DFT results

compound & method & remark & result \\
\hline
CuAl with silver occupying 1 out of 10 copper sites and lead occupying 5 out of 10 aluminum sites & r2SCAN & it fails the test of stability & reaction volume change ΔV/V$_{0}$ (elements → compound) 1.26 %; formation enthalpy ΔH$_{f}$ 0.0374 eV/atom; reaction energy for formation from competing phases 0.1998 eV/atom \\
Au$_{8}$Al$_{3}$ with 4/12 of the Al sublattice occupied by Bi & r2SCAN & it fails the test of stability & reaction volume change ΔV/V$_{0}$ (elements → compound) -2.80 %; formation enthalpy ΔH$_{f}$ -0.1343 eV/atom; reaction energy for formation from competing phases 0.0588 eV/atom \\
Ag$_{9}$In$_{4}$ with copper occupying 7 out of 36 silver sites and zinc occupying 3 out of 16 indium sites & r2SCAN & - & reaction volume change ΔV/V$_{0}$ (elements → compound) -5.94 %; formation enthalpy ΔH$_{f}$ -0.0432 eV/atom; reaction energy for formation from competing phases 0.015 eV/atom \\
Pd2Sn with Ni on 8 of 16 Pd sites and Bi on 4 of 8 Sn sites & r2SCAN & it fails the test of stability & reaction volume change ΔV/V$_{0}$ (elements → compound) -16.4 %; formation enthalpy ΔH$_{f}$ -0.168 eV/atom; reaction energy for formation from competing phases 0.13 eV/atom \\
bulk Pd$_{5}$In$_{3}$ & r2SCAN & - & reaction volume change ΔV/V$_{0}$ (elements → compound) -12.8 %; formation enthalpy ΔH$_{f}$ -454.4 kJ/mol; reaction energy for formation from competing phases -10.4 kJ/mol; tensile modulus 100 GPa; bulk modulus (K) 143 GPa; shear modulus G 36 GPa \\
AuAl$_{2}$ with 6/14 of the Al sublattice occupied by In & r2SCAN & - & reaction volume change ΔV/V$_{0}$ (elements → compound) 4.57 %; formation enthalpy ΔH$_{f}$ -0.3635 eV/atom; reaction energy for formation from competing phases 0.0465 eV/atom \\
PtIn2 with Au on 2 of 7 Pt sites & r2SCAN & - & reaction volume change ΔV/V$_{0}$ (elements → compound) -2.20 %; formation enthalpy ΔH$_{f}$ -0.530 eV/atom; reaction energy for formation from competing phases -0.0056 eV/atom \\
Cu2Sb with In on 4 of 8 Sb sites & r2SCAN & it fails the test of stability & reaction volume change ΔV/V$_{0}$ (elements → compound) -8.64 %; formation enthalpy ΔH$_{f}$ 0.0260 eV/atom; reaction energy for formation from competing phases 0.11 eV/atom \\